First-principles data

According to DFT-r2SCAN, a (100) slab of tetragonal Ga$_{2}$Zr$_{2}$Hf (space group No. 127) (7.2 Å thick film) has a work function φ of 3.78 eV.
At the DFT-r2SCAN level, the (10-10) surface of LaPdTl (space group P-62m) (ending in Tl over Pd) shows a work function φ of 3.94 eV.
According to DFT-r2SCAN, a (110) slab of cubic PdFe$_{3}$ (space group No. 225) has a work function φ of 4.65 eV.
At the DFT-HSE06 level, a (100) slab of triclinic Ga$_{2}$Ni$_{3}$Ba (space group No. 2) (8.2 Å thick film) shows a work function φ of 2.79 eV.